DFT results

When Ti₆C₄Sb (space group Cmcm) is calculated with r2SCAN, the formation energy from the elements is -0.88 eV/atom.

We ran r2SCAN on La2Pd4GaAl3 (space group P-4m2) and found that its stiffness matrix element C11 is 153 GPa, its stiffness matrix element C12 is 62.9 GPa, its stiffness matrix element C13 is 92.8 GPa, its stiffness matrix element C33 is 134 GPa, its stiffness matrix element C44 is 24.0 GPa and its stiffness matrix element C66 is 0.2 GPa.

We ran r2SCAN+rVV10 on Ca(NH₂SO₃)₂·4H₂O (space group C2/c) and found that its Pugh's ductility index (B/G) is 2.29, its P-wave velocity VP is 5.03 km/s, its transverse sound velocity is 2.64 km/s, its average sound velocity is 2.95 km/s, its Debye temperature TD is 423 K and its minimum lattice contribution to the thermal conductivity is 1.3 W m⁻¹ K⁻¹.

We ran r2SCAN+SOC on conduction electrons in NbS₃-I (remark: The undoped crystal's own electrons and holes change the coefficient by 10 μV/K or more up to 10¹⁹ per cm³ at 600 K and up to 10²⁰ at 900 K, and the second set's often at heavier doping and lower temperature too. Those values hang on the gap, and on giving electrons and holes the same relaxation time. r2SCAN usually makes a gap too narrow. HSE06 gives these bands a gap of 1.09 eV) and found that its S at carrier concentration 1e+18 cm⁻³ and T = 900 K is -247 μV/K, its S at carrier concentration 1e+19 cm⁻³ and T = 900 K is -271 μV/K, its S at carrier concentration 1e+20 cm⁻³ and T = 900 K is -269 μV/K and its S at carrier concentration 1e+21 cm⁻³ and T = 900 K is -118 μV/K.